- c-Zr3N4, substitutional Sm impurity at the Zr site (SmZr), in equilibrium with the phases into which the crystal would decompose: r2SCAN with HSE06 band edges charge-state 0 formation energy (E_F at the VB maximum) 2.72 eV, charge-state -1 formation energy (E_F at the VB maximum) 2.73 eV
- Zn2GeSiN4 [P21], substitutional Sb impurity at the Ge site (SbGe), in equilibrium with the phases into which the crystal would decompose: r2SCAN with HSE06 band edges charge-state +1 formation energy (E_F at the VB maximum) 0.30 eV
- α-TiNBr [Pmmn], substitutional Fe impurity at the Ti site (FeTi), in equilibrium with the phases into which the crystal would decompose: r2SCAN+rVV10 with HSE06 band edges (remark: further charges may be stable) charge-state +1 formation energy (E_F at the VB maximum) 1.87 eV, charge-state 0 formation energy (E_F at the VB maximum) 2.17 eV, charge-state -1 formation energy (E_F at the VB maximum) 2.99 eV
- CdZn3Se4 [P-4m2], Cd vacancy, in the growth that favours it most: r2SCAN+rVV10 with HSE06 band edges charge-state +2 formation energy (E_F at the VB maximum) 1.57 eV, charge-state 0 formation energy (E_F at the VB maximum) 2.12 eV, charge-state -1 formation energy (E_F at the VB maximum) 2.23 eV, charge-state -2 formation energy (E_F at the VB maximum) 3.13 eV
- yttrium cobalt oxide YCo3O6 [C2/m], O monovacancy (VO), site 8j at 0.23 0.33 0.69, in equilibrium with the phases into which the crystal would decompose: r2SCAN with HSE06 band edges charge-state +1 formation energy (E_F at the VB maximum) 1.54 eV, charge-state 0 formation energy (E_F at the VB maximum) 3.17 eV, charge-state -1 formation energy (E_F at the VB maximum) 6.19 eV, charge-state -2 formation energy (E_F at the VB maximum) 9.78 eV
- palmierite-type Ba3V2O8, substitutional Cl impurity at the O site (Cl_O), site 6c at 0 0 0.33, in the growth that favours it most: r2SCAN with HSE06 band edges (remark: further charges may be stable) charge-state 0 formation energy (E_F at the VB maximum) 2.35 eV
- Cd7ZnTe8 [F-43m], N on Te's site, site 16e at 0.87 0.87 0.87, in the growth that favours it most: r2SCAN+rVV10 with HSE06 band edges charge-state +1 formation energy (E_F at the VB maximum) 4.05 eV, charge-state 0 formation energy (E_F at the VB maximum) 3.37 eV, charge-state -1 formation energy (E_F at the VB maximum) 3.45 eV
- Cd4Te3Se [R3m], native Te interstitial (Te_i), in the growth that favours it most: r2SCAN+rVV10 with HSE06 band edges charge-state +2 formation energy (E_F at the VB maximum) 1.37 eV, charge-state 0 formation energy (E_F at the VB maximum) 1.45 eV, charge-state -1 formation energy (E_F at the VB maximum) 3.38 eV
- lithium aluminum oxide Li5AlO4 [Pbca], substitutional Mg impurity at the Al site (MgAl), in the growth that favours it most: r2SCAN with HSE06 band edges (remark: further charges may be stable) charge-state +1 formation energy (E_F at the VB maximum) 1.73 eV, charge-state 0 formation energy (E_F at the VB maximum) 1.41 eV, charge-state -1 formation energy (E_F at the VB maximum) 3.58 eV
- bismuth copper tungsten oxide BiCuW2O8 [P-1], O monovacancy (VO), site 2i at 0.5 0.73 0.92, in the growth that favours it most: r2SCAN with HSE06 band edges charge-state +2 formation energy (E_F at the VB maximum) 0.87 eV, charge-state +1 formation energy (E_F at the VB maximum) 1.97 eV, charge-state 0 formation energy (E_F at the VB maximum) 3.14 eV, charge-state -1 formation energy (E_F at the VB maximum) 4.60 eV, charge-state -2 formation energy (E_F at the VB maximum) 6.34 eV
- AgCuHgSiSe4 [I-4], interstitial H atom (H_i), in the growth that favours it most: r2SCAN with HSE06 band edges charge-state +1 formation energy (E_F at the VB maximum) 0.78 eV, charge-state 0 formation energy (E_F at the VB maximum) 1.63 eV, charge-state -1 formation energy (E_F at the VB maximum) 2.66 eV
- wurtz-stannite Cu2MgSiS4, Mg monovacancy (VMg), in the growth that favours it most: r2SCAN with HSE06 band edges (remark: further charges may be stable) charge-state +2 formation energy (E_F at the VB maximum) 3.38 eV, charge-state 0 formation energy (E_F at the VB maximum) 2.75 eV, charge-state -1 formation energy (E_F at the VB maximum) 2.90 eV, charge-state -2 formation energy (E_F at the VB maximum) 3.41 eV
- Zn2TeSe [R3m], Se-on-Zn antisite defect (SeZn), site 3a at 0 0 0, in the growth that favours it most: r2SCAN+rVV10 with HSE06 band edges charge-state +2 formation energy (E_F at the VB maximum) 2.22 eV, charge-state +1 formation energy (E_F at the VB maximum) 2.28 eV, charge-state 0 formation energy (E_F at the VB maximum) 2.55 eV, charge-state -1 formation energy (E_F at the VB maximum) 3.98 eV, charge-state -2 formation energy (E_F at the VB maximum) 4.59 eV
- Ag2CdSiSe3S [Cm], substitutional F impurity at the S site (FS), in the growth that favours it most: r2SCAN+rVV10 with HSE06 band edges (remark: further charges may be stable) charge-state +1 formation energy (E_F at the VB maximum) 0.54 eV, charge-state 0 formation energy (E_F at the VB maximum) 1.52 eV, charge-state -1 formation energy (E_F at the VB maximum) 2.38 eV
- BaCa5Te6 [C2/m], interstitial Ca, in the growth that favours it most: r2SCAN+rVV10 with HSE06 band edges (remark: further charges may be stable) charge-state +2 formation energy (E_F at the VB maximum) -1.07 eV, charge-state +1 formation energy (E_F at the VB maximum) 1.05 eV, charge-state 0 formation energy (E_F at the VB maximum) 3.27 eV
- platinum sulfide PtS2 [R-3m], native Pt interstitial (Pt_i), in the growth that favours it most: r2SCAN+rVV10 with HSE06 band edges charge-state +2 formation energy (E_F at the VB maximum) -0.04 eV, charge-state +1 formation energy (E_F at the VB maximum) 0.85 eV, charge-state 0 formation energy (E_F at the VB maximum) 2.02 eV, charge-state -1 formation energy (E_F at the VB maximum) 4.19 eV
- yavapaiite-type BaGe(PO4)2 [C2/m], substitutional Cl impurity at the O site (ClO), site 4i at 0.32 0 0.88, in the growth that favours it most: r2SCAN with HSE06 band edges charge-state +1 formation energy (E_F at the VB maximum) -1.73 eV, charge-state 0 formation energy (E_F at the VB maximum) 2.76 eV, charge-state -1 formation energy (E_F at the VB maximum) 6.83 eV
- Cu2CdSnTe4 [I-42m], Cd on Cu's site, in the growth that favours it most: r2SCAN+rVV10 with HSE06 band edges charge-state +1 formation energy (E_F at the VB maximum) 0.05 eV, charge-state 0 formation energy (E_F at the VB maximum) 0.74 eV
- Ga3Al2P3S3 [Pmm2], substitutional N impurity at the S site (NS), site 2h at 0.5 0.34 0.73, in the growth that favours it most: r2SCAN with HSE06 band edges (remark: further charges may be stable) charge-state 0 formation energy (E_F at the VB maximum) 2.21 eV, charge-state -1 formation energy (E_F at the VB maximum) 3.00 eV
- antifluorite K2Te, interstitial H atom (H_i), in the growth that favours it most: r2SCAN+rVV10 with HSE06 band edges charge-state +1 formation energy (E_F at the VB maximum) 0.42 eV, charge-state 0 formation energy (E_F at the VB maximum) 2.19 eV, charge-state -1 formation energy (E_F at the VB maximum) 3.73 eV
- barium magnesium antimonide BaMg2Sb2 [P-3m1], substitutional Ni impurity at the Mg site (NiMg), in the growth that favours it most: r2SCAN+rVV10 with HSE06 band edges charge-state +2 formation energy (E_F at the VB maximum) 1.75 eV, charge-state +1 formation energy (E_F at the VB maximum) 1.39 eV, charge-state 0 formation energy (E_F at the VB maximum) 1.44 eV, charge-state -1 formation energy (E_F at the VB maximum) 2.26 eV, charge-state -2 formation energy (E_F at the VB maximum) 3.85 eV
- cadmium zinc telluride Cd4ZnTe5 [R3m], substitutional Sm impurity at the Cd site (SmCd), site 3a at 0 0 0, in the growth that favours it most: r2SCAN+rVV10 with HSE06 band edges charge-state +1 formation energy (E_F at the VB maximum) 0.28 eV, charge-state 0 formation energy (E_F at the VB maximum) 1.84 eV, charge-state -1 formation energy (E_F at the VB maximum) 3.96 eV
- Ba(OH)I [Pnma], F on O's site, in the growth that favours it most: r2SCAN+rVV10 with HSE06 band edges charge-state 0 formation energy (E_F at the VB maximum) 3.21 eV, charge-state -1 formation energy (E_F at the VB maximum) 5.89 eV
- Ge4TeSe3 [R3m], Te monovacancy (VTe), in the growth that favours it most: r2SCAN+rVV10 with HSE06 band edges (remark: further charges may be stable) charge-state +2 formation energy (E_F at the VB maximum) 1.34 eV
- Sr3TeS2 [Immm], S on Te's site, in the growth that favours it most: r2SCAN+rVV10 with HSE06 band edges (remark: Its formation energy is below zero at every Fermi level, so either the crystal takes up this defect in bulk, or a competing phase that would limit it isn't listed) charge-state 0 formation energy (E_F at the VB maximum) -0.14 eV
- KZn2(BO3)Cl2 [R32], N on O's site, in the growth that favours it most: r2SCAN with HSE06 band edges charge-state 0 formation energy (E_F at the VB maximum) 2.23 eV, charge-state -1 formation energy (E_F at the VB maximum) 5.33 eV
- Cu2CdGeTe2Se2 [Fmm2], substitutional F impurity at the Se site (FSe), in the growth that favours it most: r2SCAN+rVV10 with HSE06 band edges charge-state +1 formation energy (E_F at the VB maximum) 1.24 eV, charge-state -1 formation energy (E_F at the VB maximum) 2.10 eV
- BaAgSF [P4/nmm], Ag vacancy, in the growth that favours it most: r2SCAN with HSE06 band edges charge-state 0 formation energy (E_F at the VB maximum) 1.09 eV, charge-state -1 formation energy (E_F at the VB maximum) 1.16 eV
- wurtzite GaSb [P63mc], Sb-on-Ga antisite defect (SbGa), in the growth that favours it most: r2SCAN+rVV10 with HSE06 band edges (remark: further charges may be stable) charge-state +2 formation energy (E_F at the VB maximum) 1.21 eV, charge-state +1 formation energy (E_F at the VB maximum) 1.31 eV, charge-state 0 formation energy (E_F at the VB maximum) 1.65 eV
- α-Ga2O3, substitutional Si impurity at the Ga site (SiGa), in the growth that favours it most: r2SCAN with HSE06 band edges (remark: further charges may be stable) charge-state +1 formation energy (E_F at the VB maximum) -2.62 eV, charge-state 0 formation energy (E_F at the VB maximum) 1.98 eV
- barium phosphide BaP8 [P-1], P monovacancy (VP), site 2i at 0.1 0.38 0.67, in the growth that favours it most: r2SCAN with HSE06 band edges (remark: further charges may be stable) charge-state +1 formation energy (E_F at the VB maximum) 0.55 eV, charge-state 0 formation energy (E_F at the VB maximum) 1.01 eV, charge-state -1 formation energy (E_F at the VB maximum) 1.62 eV
- Hf3SnO8 [P2], Cl on O's site, site 2e at 0.23 0.92 0.33, in the growth that favours it most: r2SCAN with HSE06 band edges (remark: further charges may be stable) charge-state +1 formation energy (E_F at the VB maximum) -1.08 eV